First-principles data

Q: What does r2SCAN+rVV10 give for hexagonal RhZrTe4 (space group P63/mmc)?
A: The total spin moment per formula unit is 0.00 μB.

Task: estimate the optB86b-vdW result for rhombohedral Li2ReCl6 (space group R-3) (remark: other calculations of this phase find no net moment).
Answer: total spin moment per formula unit 3.00 μB

Q: What does HSE06 hybrid DFT give for NbCoPdSi2 (space group I-4m2) (remark: another spin order may be lower)?
A: The total spin moment per formula unit is 2.05 μB.

Task: estimate the r2SCAN meta-GGA result for rhombohedral sodium ferrite (NaFeO2) (space group R32).
Answer: total spin moment per formula unit 0.00 μB

Task: estimate the r2SCAN meta-GGA result for cubic VMn2Fe (space group F-43m).
Answer: total spin moment per formula unit 7.22 μB

Task: estimate the r2SCAN meta-GGA result for monoclinic SrAgZnF6 (space group C2/c).
Answer: total spin moment per formula unit 0.00 μB

Q: What does r2SCAN+rVV10 give for cubic CaMgSe2 (space group Fd-3m)?
A: The total spin moment per formula unit is 0.00 μB.

Task: estimate the r2SCAN meta-GGA result for monoclinic V2Cr4Ga3N3 (space group C2/c).
Answer: total spin moment per formula unit 0.00 μB

Q: What does r2SCAN meta-GGA give for Li3DyS3 (space group Pm) (remark: 4f moments left out)?
A: The total spin moment per formula unit is 0.00 μB.

Q: What does HSE06 hybrid DFT give for rhombohedral barium aluminum tantalate (Ba2AlTaO6) (space group R-3m)?
A: The total spin moment per formula unit is 0.00 μB.

Q: What does r2SCAN meta-GGA give for CaH(BH4) (space group Pmn21)?
A: The total spin moment per formula unit is 0.00 μB.

Q: What does r2SCAN meta-GGA give for cementite (triiron carbide) (space group Pnma)?
A: The total spin moment per formula unit is 6.99 μB.

Task: estimate the r2SCAN meta-GGA result for orthorhombic Mn2Rh3Al (space group Cmmm).
Answer: total spin moment per formula unit 0.00 μB

Task: estimate the r2SCAN meta-GGA result for cubic Ag2RuBr6 (space group Fm-3m) (remark: not the ground state).
Answer: total spin moment per formula unit 2.00 μB

Task: estimate the r2SCAN+rVV10 result for Hf3Al2 (space group P42/mnm).
Answer: total spin moment per formula unit 0.00 μB

Task: estimate the r2SCAN meta-GGA result for ZrMn4B2 (space group Cmmm).
Answer: total spin moment per formula unit 0.00 μB

Task: estimate the r2SCAN+U+rVV10 result for orthorhombic Fr2MnF5 (space group Cmc21) (remark: the magnetic order is undecided).
Answer: total spin moment per formula unit 4.0 μB

Q: What does r2SCAN+U give for orthorhombic Ca3Mn2O7 (space group Cmc21)?
A: The total spin moment per formula unit is 0.00 μB.

Task: estimate the DFT (PBE) result for MgNiO2 (space group R-3m) (remark: doubtful; other calculations of this phase find no net moment).
Answer: total spin moment per formula unit 2.0 μB

Task: estimate the r2SCAN+rVV10 result for Ba5Zn2 (space group C2/c).
Answer: total spin moment per formula unit 0.00 μB

Task: estimate the HSEsol result for KCo2S2 (space group I4/mmm) (remark: other calculations of this phase find no net moment).
Answer: total spin moment per formula unit 5.0 μB

Q: What does r2SCAN+rVV10 give for tetragonal In4Se3S3 (space group I41md)?
A: The total spin moment per formula unit is 0.00 μB.

Task: estimate the DFT (PBEsol) result for cubic CrMo3Fe16Rh4 (space group P-43m) (remark: doubtful; another spin order may be lower).
Answer: total spin moment per formula unit 22.77 μB

Q: What does r2SCAN meta-GGA give for cubic LiNi2In (space group Fm-3m)?
A: The total spin moment per formula unit is 0.42 μB.

Task: estimate the r2SCAN meta-GGA result for tetragonal ZrRu2P2 (space group I4/mmm).
Answer: total spin moment per formula unit 0.00 μB

Q: What does DFT-LDA give for trigonal Co6Pd (space group P-3m1) (remark: another spin order may be lower)?
A: The total spin moment per formula unit is 9.71 μB.

Task: estimate the rVV10 result for tetragonal MgMnSi (space group P4/nmm) (remark: not the ground state).
Answer: total spin moment per formula unit 1.71 μB

Q: What does WC give for monoclinic HgMn2O4 (space group C2/c)?
A: The total spin moment per formula unit is 0.00 μB.

Task: estimate the r2SCAN meta-GGA result for Rh3Pb7 (space group Im-3m).
Answer: total spin moment per formula unit 0.00 μB

Q: What does r2SCAN meta-GGA give for Fe11Ge5 (space group P4/mmm)?
A: The total spin moment per formula unit is 28.86 μB.

Q: What does DFT (PBE) give for trigonal Co4Ag3Al7 (space group P3m1) (remark: another spin order may be lower)?
A: The total spin moment per formula unit is 3.27 μB.

Q: What does DFT (PBE) give for K3TaTe4 (space group R3c)?
A: The total spin moment per formula unit is 0.00 μB.